DFT results

- monoclinic ErFNaO4P [#12]: r²SCAN electrons per atom (filled shells, F 2p) 5.6, band centre from the valence band top (filled shells, F 2p) -3.00 eV
- hexagonal CNpO5Tl [#194]: r²SCAN+U energy above hull 0.0 meV/atom, density 7.25 g/cm³
- RbY(SeO3)2 [Pnma]: r²SCAN mean on site force constant (Rb) 44 N/m, mean on site force constant (Y) 223 N/m, mean on site force constant (Se) 573 N/m, mean on site force constant (O) 222 N/m
- tetragonal AgGe2LaMn [#119]: r²SCAN plasma frequency 3.43 eV, rms Fermi velocity 4.94 ×10⁵ m/s, resistivity times mean free path 23.6 ×10⁻¹⁶ Ω m², lowest plasma frequency 3.37 eV, highest plasma frequency 3.55 eV, resistivity times mean free path along best axis 18.8 ×10⁻¹⁶ Ω m²